δ′-niobium mononitride [P6_3/mmc] | DFT-LDA | cell volume V: 41.99 Å³ | number of atoms in the cell: 4
Ti5TaCo6 [Cmmm] | EAM (force field) | unit cell volume (24 atoms): 339.6 Å³